First-principles data

Co2Si3 [P-4c2] / r2SCAN / cell volume (20 atoms): 237.5 Å³